rhombohedral RbK2Ag3As2 (space group R-3m, no. 166) by strained cells' stresses (r2SCAN+rVV10) → longitudinal modulus, as AMSET was given it 48 GPa
tetragonal Cu2BeSiSe4 (space group I-42m, no. 121) by strained cells' stresses (r2SCAN) → longitudinal modulus, as AMSET was given it 125 GPa
monoclinic BiSbSe3S (space group Cm, no. 8), temperature: 600, bands: hse06, carriers: electrons, doping: 19 by strained cells' stresses (r2SCAN+rVV10) → longitudinal modulus, as AMSET was given it 52 GPa
CsGaP2 (space group Cmme) by strained cells' stresses (r2SCAN) → longitudinal modulus, as AMSET was given it 52 GPa
BiSb3Te6 (space group R-3m), temperature: 600, bands: hse06, carriers: holes, doping: 19 by strained cells' stresses (r2SCAN+rVV10) → longitudinal modulus, as AMSET was given it 57 GPa
tetragonal Ag2MgSiTe4 (space group I-4, no. 82), temperature: 600, bands: hse06, carriers: electrons, doping: 19 by strained cells' stresses (r2SCAN) → longitudinal modulus, as AMSET was given it 62 GPa